Computed values

Compound & Symmetry & Theory & Result \\
\hline
LaNi2Ir & R-3m & DFT (r2SCAN) & conventional cell volume (hexagonal axes, 12 atoms) 220.0 Å³ \\
Cu2MnZrS4 & Fmm2 & DFT (r2SCAN) & cell volume V (Z = 4) 649.7 Å³ \\
SiS$_{2}$ & #33 & hybrid DFT (HSE06) & conventional cell volume 269.3 Å³; number of atoms in the cell 12 \\
PbCsIBr$_{2}$ & #127 & r2SCAN+rVV10 & unit-cell volume (10 atoms) 415.5 Å³ \\
double perovskite TaYSr$_{2}$O$_{6}$ & - & hybrid DFT (HSE06) & volume of the conventional unit cell 280.6 Å³; number of formula units Z 2 \\
ZrSe$_{2}$ & #137 & DFT-PBE & unit cell volume (Z = 2) 145.4 Å³ \\
Zn$_{2}$Hg$_{3}$SeTe$_{4}$ & #160 & DFT-PBEsol & unit cell volume (hexagonal axes) 920.2 Å³; number of formula units Z 3 \\
Ga$_{2}$CS & #122 & OFR2 & volume of the conventional unit cell 250.2 Å³; number of atoms in the cell 16 \\
AgKO & #139 & r2SCAN+rVV10 & unit cell volume 514.1 Å³; number of atoms in the cell 24 \\
BiIn$_{4}$P$_{3}$ & #74 & DFT (r2SCAN) & unit cell volume (32 atoms) 962.9 Å³ \\
FeK$_{2}$GeTe$_{4}$ & #121 & r2SCAN+rVV10 & unit cell volume (Z = 2) 507.1 Å³ \\
AlAuZr & #216 & r2SCAN+D3(BJ)-ATM & cell volume V 247.0 Å³; number of atoms in the cell 12 \\
MoOS & #129 & LDA+U & unit cell volume 81.53 Å³; number of atoms in the cell 6; volume per atom 13.59 Å³ \\
AlAg$_{4}$Y & #216 & DFT-PBEsol & unit-cell volume (Z = 4) 452.6 Å³ \\
TaP$_{4}$ & #15 & DFT-PBEsol & volume of the conventional unit cell 338.5 Å³; number of atoms in the cell 20 \\
GaNi$_{2}$Si & #4 & DFT (r2SCAN) & unit-cell volume 92.96 Å³; number of atoms in the cell 8; volume per atom 11.62 Å³ \\
Janus SnSSe & - & DFT (LDA) & unit-cell volume 69.15 Å³; number of atoms in the cell 3; volume per atom 23.05 Å³ \\
KSbF$_{6}$ & #166 & r2SCAN0 & unit-cell volume (hexagonal axes) 365.5 Å³; number of formula units Z 3; volume per atom 15.23 Å³ \\
AuAg3 & P-6m2 & DFT (LDA) & conventional cell volume 65.08 Å³; number of atoms in the cell 4 \\
CuIr2Al4 & P4/mmm & DFT-PBEsol & unit cell volume 206.9 Å³; number of atoms in the cell 14 \\
Al$_{5}$AgCu$_{4}$ & #123 & PET-OMat-S (machine-learned potential) & cell volume V 140.2 Å³; number of atoms in the cell 10 \\
Mn$_{2}$La$_{5}$Si$_{2}$H$_{10}$ & #139 & DFT (r2SCAN) & cell volume V 544.2 Å³; number of formula units Z 2; volume per atom 14.32 Å³ \\
TiAl & Pmmm & MACE-MPA-0 (machine-learned potential) & cell volume (6 atoms) 99.84 Å³; volume per atom 16.64 Å³ \\
AlLiP$_{2}$S$_{6}$ & #163 & HSE06+D3 & cell volume (20 atoms) 372.0 Å³ \\